CCr2NpSi2 (P4/mmm) / r2SCAN / energy above hull: 0.0 meV/atom / cohesive energy: 5.11 eV/atom / states at Fermi level: 0.35 per eV per atom / unenhanced Sommerfeld coefficient: 4.98 mJ/(mol K²) / density: 8.03 g/cm³ / formation energy with spin-orbit coupling: -0.382 eV/atom
GdMgAu (P-62m) / r2SCAN / energy above hull: 0.0 meV/atom / cohesive energy: 3.74 eV/atom / states at Fermi level: 0.69 per eV per atom / unenhanced Sommerfeld coefficient: 4.83 mJ/(mol K²) / density: 9.08 g/cm³ / formation energy with spin-orbit coupling: -0.723 eV/atom